Simulation summary

Task: estimate the r2SCAN+rVV10 result for BiAgBa2 (Fm-3m, cubic).
Answer: electron density-of-states effective mass 0.88 m_e, conduction-band effective DOS at 300 K 2.1e+19 cm^-3, energy difference between the first and second conduction bands 0.58 eV, hole effective mass m_p* 0.21 m_e, valence-band density-of-states effective mass 1.0 m_e and 300 K effective density of valence-band states N_V 2.6e+19 cm^-3

Q: What does DFT-r2SCAN give for gold(III) oxide (Fdd2, orthorhombic) (temperature: 600 K)?
A: The median speed of the phonons responsible for heat conduction along the easiest heat-flow direction is 1.8 km s⁻¹ and the median relaxation time of heat-carrying phonons along the highest-κ direction is 22 ps.

Q: What does DFT-r2SCAN give for Ti2GeSi (P21/m, monoclinic)?
A: The shear modulus μ is 91 GPa and the Young's modulus of elasticity is 227 GPa.

Task: estimate the PET-OMAD-S (machine-learned potential) result for WHf3N6 (Cmc21, orthorhombic).
Answer: lowest ω_opt(Γ) (< 0 if imaginary) 63.62 1/cm

Q: What does r2SCAN+rVV10 give for Sn2SiS4 (P21/c, monoclinic)?
A: The C44 is 8.9 GPa, the C55 is 20.3 GPa, the C66 is 8.9 GPa, the C15 is -1.7 GPa, the C25 is -1.7 GPa and the C35 is -4.9 GPa.

Task: estimate the r2SCAN+rVV10 result for Fm-3m Al(111) on R-3m B6O(0001), fit 2 (remark: this method failed a lab check: work of separation).
Answer: work of separation 2.49 J/m^2

Task: estimate the r2SCAN+rVV10 result for CsSrTaS4 (P21/m).
Answer: Ta–S nearest-neighbor distance 2.26 Å, Sr–S nearest-neighbor distance 3.03 Å and Cs–S nearest-neighbor distance 3.50 Å

Task: estimate the optPBE-vdW result for GaIn3SbAs3 (Amm2, orthorhombic).
Answer: lowest ω_opt(Γ) (< 0 if imaginary) 37.73 1/cm

Q: What does DFT-r2SCAN give for La2Ir2Ga (C2/c)?
A: The density of states at the Fermi energy is 0.44 per eV per atom.

Q: What does DFT-r2SCAN give for RhCa3O6 (R-3, rhombohedral)?
A: The C15 is 6.0 GPa.

Q: What does DFT-r2SCAN give for the o-phosphorus pentoxide (111) surface (remark: may be polar)?
A: The surface energy per unit area is 0.96 J/m^2.

Task: estimate the DFT-r2SCAN result for Rh3Sb2As2 (P21/c).
Answer: main component V_zz of the EFG tensor at Sb 19.2 ×10²¹ V/m², electric field gradient asymmetry η at the antimony nucleus 0.34, magnitude of C_Q(Sb) 252 MHz, highest ν_NQR(Sb) 74.0 MHz, main component V_zz of the EFG tensor at As 16.4 ×10²¹ V/m² and electric field gradient asymmetry η at the arsenic nucleus 0.52